Simulation summary

Compound & Space group & System & Theory & Remark & Cleavage energy E_cl [J m⁻²] \\
\hline
Re2SSeTe2 & P-1 & sheet, 3 layers & MACE-MPA-0+D3(BJ) (machine-learned potential) & - & 0.67 \\
Li2UBr6 & P-31c, trigonal & nanosheet, thickness 1 layer & r²SCAN+D3(BJ) & not the ground state; doubtful: the reference from which the result counts may be unsound & 0.15 \\